DFT results

r2SCAN run on IrMnGe2 (P2_1) finished: DOS(E_F) (with SOC) = 0.42 per eV per atom
r2SCAN run on Mg2ZrSn (P4/mmm) finished: DOS(E_F) (with SOC) = 0.36 per eV per atom
r2SCAN run on AcAsO (Cmcm) finished: DOS(E_F) (with SOC) = 0.18 per eV per atom
r2SCAN run on Al2PtPdNi2Ti2 (P-4m2) finished: DOS(E_F) (with SOC) = 0.81 per eV per atom
r2SCAN run on Ga3Nb2Hf4C3 (C2/c) finished: DOS(E_F) (with SOC) = 0.34 per eV per atom
r2SCAN run on Au6LaSr2 (P6/mmm) finished: DOS(E_F) (with SOC) = 0.49 per eV per atom
r2SCAN run on Pt2PdLa2 (Immm) finished: DOS(E_F) (with SOC) = 0.56 per eV per atom
r2SCAN run on Sn3Ga2Sr2 (Cmcm) finished: DOS(E_F) (with SOC) = 0.43 per eV per atom
r2SCAN run on AuPd3Ca2Si4 (P-4m2) finished: DOS(E_F) (with SOC) = 0.45 per eV per atom
r2SCAN run on Cd2AgAtO6 (R3) finished: DOS(E_F) (with SOC) = 0.19 per eV per atom
r2SCAN run on Sn3Ca2Sr5N2 (Cmmm) finished: DOS(E_F) (with SOC) = 0.18 per eV per atom
r2SCAN run on IrCo3 (Imm2) finished: DOS(E_F) (with SOC) = 0.90 per eV per atom, atomisation energy per atom including spin-orbit effects = 5.05 eV atom⁻¹
r2SCAN run on ZnHf4 (I4/mmm) finished: DOS(E_F) (with SOC) = 1.01 per eV per atom, atomisation energy per atom including spin-orbit effects = 5.19 eV atom⁻¹
r2SCAN run on W5P4 (I4/m) finished: DOS(E_F) (with SOC) = 0.32 per eV per atom, atomisation energy per atom including spin-orbit effects = 6.06 eV atom⁻¹
r2SCAN run on Pt6Ni2Ta (C2/m) finished: DOS(E_F) (with SOC) = 0.84 per eV per atom, atomisation energy per atom including spin-orbit effects = 5.64 eV atom⁻¹
r2SCAN+rVV10 run on PaH2I2 (R-3m) finished: DOS(E_F) (with SOC) = 0.17 per eV per atom
r2SCAN run on Cd2Li2SbP (R3m) finished: DOS(E_F) (with SOC) = 0.001 per eV per atom
r2SCAN run on RhPd2Pt8 (C2/m) finished: DOS(E_F) (with SOC) = 1.48 per eV per atom
r2SCAN+rVV10 run on La4PtPS2 (P2/m) finished: DOS(E_F) (with SOC) = 0.62 per eV per atom, atomisation energy per atom including spin-orbit effects = 5.92 eV atom⁻¹
r2SCAN run on AlTh3C3 (P4/mmm) finished: DOS(E_F) (with SOC) = 0.35 per eV per atom
r2SCAN run on HfPd2Sb (P4/mmm) finished: DOS(E_F) (with SOC) = 0.28 per eV per atom
r2SCAN+rVV10 run on BiRh2RbSb (I4mm) finished: DOS(E_F) (with SOC) = 0.35 per eV per atom
r2SCAN run on Bi2Pd4Ba (I4/mcm) finished: DOS(E_F) (with SOC) = 0.56 per eV per atom
r2SCAN run on PtRh2W (Amm2) finished: DOS(E_F) (with SOC) = 0.68 per eV per atom, atomisation energy per atom including spin-orbit effects = 6.07 eV atom⁻¹
r2SCAN run on HfVSi (Pnma) finished: DOS(E_F) (with SOC) = 0.59 per eV per atom, atomisation energy per atom including spin-orbit effects = 5.86 eV atom⁻¹
r2SCAN+rVV10 run on Ni3Te2 (C2/m) finished: DOS(E_F) (with SOC) = 0.75 per eV per atom
r2SCAN run on Zn5Hf4Sc (P4/mmm) finished: DOS(E_F) (with SOC) = 0.47 per eV per atom, atomisation energy per atom including spin-orbit effects = 3.81 eV atom⁻¹
r2SCAN run on Sc2SiTe (R-3m) finished: DOS(E_F) (with SOC) = 0.15 per eV per atom
r2SCAN run on PtTiZr2 (P4/mmm) finished: DOS(E_F) (with SOC) = 0.75 per eV per atom, atomisation energy per atom including spin-orbit effects = 5.80 eV atom⁻¹
r2SCAN run on In2V3HfC2 (P3m1) finished: DOS(E_F) (with SOC) = 0.53 per eV per atom
r2SCAN run on NbTaHf2Ge2 (Immm) finished: DOS(E_F) (with SOC) = 0.38 per eV per atom
r2SCAN run on Hf4Sc2C3S3 (C2/c) finished: DOS(E_F) (with SOC) = 0.36 per eV per atom, atomisation energy per atom including spin-orbit effects = 6.84 eV atom⁻¹